Computed values

I-Cu₂WS₄, n-type carriers / HSE06 + spin-orbit coupling / Seebeck coefficient at 900 K (doping 1e+18 per cm³) -772 μV/K / Seebeck coefficient at 900 K (doping 1e+19 per cm³) -574 μV/K / Seebeck coefficient at 900 K (doping 1e+20 per cm³) -378 μV/K / Seebeck coefficient at 900 K (doping 1e+21 per cm³) -196 μV/K
Ca6ZrO8 (space group Fm-3m), holes / HSE06 + spin-orbit coupling / Seebeck coefficient at 900 K (doping 1e+18 per cm³) 881 μV/K / Seebeck coefficient at 900 K (doping 1e+19 per cm³) 683 μV/K / Seebeck coefficient at 900 K (doping 1e+20 per cm³) 484 μV/K / Seebeck coefficient at 900 K (doping 1e+21 per cm³) 286 μV/K
SrMgF₄ (strontium magnesium fluoride) (space group Cmc2₁, #36), hole-type charge carriers / r²SCAN + spin-orbit coupling (remark: The holes are so heavy that they may hop rather than move in bands, which the calculation assumes) / Seebeck coefficient at 900 K (doping 1e+18 per cm³) 898 μV/K / Seebeck coefficient at 900 K (doping 1e+19 per cm³) 699 μV/K / Seebeck coefficient at 900 K (doping 1e+20 per cm³) 501 μV/K / Seebeck coefficient at 900 K (doping 1e+21 per cm³) 303 μV/K
ordered Mg₀.₅Cd₀.₅O (space group R3̄m, #166), n-type carriers / r²SCAN + spin-orbit coupling / Seebeck coefficient at 900 K (doping 1e+18 per cm³) -464 μV/K / Seebeck coefficient at 900 K (doping 1e+19 per cm³) -270 μV/K / Seebeck coefficient at 900 K (doping 1e+20 per cm³) -106 μV/K
BPSe₄ (space group I4̄, #82), hole-type charge carriers / HSE06 + spin-orbit coupling / Seebeck coefficient at 900 K (doping 1e+18 per cm³) 594 μV/K / Seebeck coefficient at 900 K (doping 1e+19 per cm³) 398 μV/K / Seebeck coefficient at 900 K (doping 1e+20 per cm³) 223 μV/K / Seebeck coefficient at 900 K (doping 1e+21 per cm³) 126 μV/K
SrIr2P2 (space group P3221), holes / HSE06 + spin-orbit coupling / Seebeck coefficient at 900 K (doping 1e+18 per cm³) -59 μV/K / Seebeck coefficient at 900 K (doping 1e+19 per cm³) 21 μV/K / Seebeck coefficient at 900 K (doping 1e+20 per cm³) 290 μV/K / Seebeck coefficient at 900 K (doping 1e+21 per cm³) 156 μV/K
Sn₂OF₅ (space group C2/m, #12), n-type carriers / r²SCAN + spin-orbit coupling / Seebeck coefficient at 900 K (doping 1e+18 per cm³) -550 μV/K / Seebeck coefficient at 900 K (doping 1e+19 per cm³) -353 μV/K / Seebeck coefficient at 900 K (doping 1e+20 per cm³) -169 μV/K
Ba₂NdBiO₆ (barium neodymium bismuth oxide) (space group C2/m, #12), hole-type charge carriers / hybrid DFT (HSE06) / Seebeck coefficient at 900 K (doping 1e+18 per cm³) 877 μV/K / Seebeck coefficient at 900 K (doping 1e+19 per cm³) 678 μV/K / Seebeck coefficient at 900 K (doping 1e+20 per cm³) 480 μV/K / Seebeck coefficient at 900 K (doping 1e+21 per cm³) 285 μV/K
Y₃AsO₇ (space group Cmcm, #63), n-type carriers / HSE06 + spin-orbit coupling / Seebeck coefficient at 900 K (doping 1e+18 per cm³) -589 μV/K / Seebeck coefficient at 900 K (doping 1e+19 per cm³) -392 μV/K / Seebeck coefficient at 900 K (doping 1e+20 per cm³) -204 μV/K / Seebeck coefficient at 900 K (doping 1e+21 per cm³) -68 μV/K
tetragonal WSi2 (space group I4/mmm), electrons / r²SCAN + spin-orbit coupling (remark: The undoped crystal's own electrons and holes change the coefficient by 10 μV/K or more up to 10²¹ per cm³ at 300 K, up to 10²¹ at 600 K and up to 10²¹ at 900 K, and the second set's often at heavier doping and lower temperature too. Those values hang on the overlap, and on giving electrons and holes the same relaxation time. HSE06 gives these bands no gap) / Seebeck coefficient at 900 K (doping 1e+18 per cm³) 0 μV/K / Seebeck coefficient at 900 K (doping 1e+19 per cm³) 0 μV/K / Seebeck coefficient at 900 K (doping 1e+20 per cm³) -1 μV/K / Seebeck coefficient at 900 K (doping 1e+21 per cm³) -10 μV/K
KCaCl₃ (potassium calcium chloride) (space group Pm3̄m, #221), hole-type charge carriers / r²SCAN + spin-orbit coupling / Seebeck coefficient at 900 K (doping 1e+18 per cm³) 837 μV/K / Seebeck coefficient at 900 K (doping 1e+19 per cm³) 639 μV/K / Seebeck coefficient at 900 K (doping 1e+20 per cm³) 441 μV/K / Seebeck coefficient at 900 K (doping 1e+21 per cm³) 243 μV/K
CuAuTeSe₃ (space group P2₁/m, #11), n-type carriers / HSE06 + spin-orbit coupling / Seebeck coefficient at 900 K (doping 1e+18 per cm³) -81 μV/K / Seebeck coefficient at 900 K (doping 1e+19 per cm³) -224 μV/K / Seebeck coefficient at 900 K (doping 1e+20 per cm³) -167 μV/K
La₂SiO₄Se (space group Pbcm, #57), hole-type charge carriers / r²SCAN + spin-orbit coupling / Seebeck coefficient at 900 K (doping 1e+18 per cm³) 738 μV/K / Seebeck coefficient at 900 K (doping 1e+19 per cm³) 539 μV/K / Seebeck coefficient at 900 K (doping 1e+20 per cm³) 341 μV/K / Seebeck coefficient at 900 K (doping 1e+21 per cm³) 138 μV/K
3R-MoSe₂, hole-type charge carriers / HSE06 + spin-orbit coupling / Seebeck coefficient at 900 K (doping 1e+18 per cm³) 640 μV/K / Seebeck coefficient at 900 K (doping 1e+19 per cm³) 445 μV/K / Seebeck coefficient at 900 K (doping 1e+20 per cm³) 257 μV/K / Seebeck coefficient at 900 K (doping 1e+21 per cm³) 119 μV/K
Ti₃O₅(OH)₂ (space group C2/m, #12), hole-type charge carriers / r²SCAN + spin-orbit coupling (remark: The holes are so heavy that they may hop rather than move in bands, which the calculation assumes) / Seebeck coefficient at 900 K (doping 1e+18 per cm³) 878 μV/K / Seebeck coefficient at 900 K (doping 1e+19 per cm³) 680 μV/K / Seebeck coefficient at 900 K (doping 1e+20 per cm³) 482 μV/K / Seebeck coefficient at 900 K (doping 1e+21 per cm³) 284 μV/K
Na4MgSi2Se6 (space group C2), holes / HSE06 + spin-orbit coupling / Seebeck coefficient at 900 K (doping 1e+18 per cm³) 763 μV/K / Seebeck coefficient at 900 K (doping 1e+19 per cm³) 565 μV/K / Seebeck coefficient at 900 K (doping 1e+20 per cm³) 366 μV/K / Seebeck coefficient at 900 K (doping 1e+21 per cm³) 170 μV/K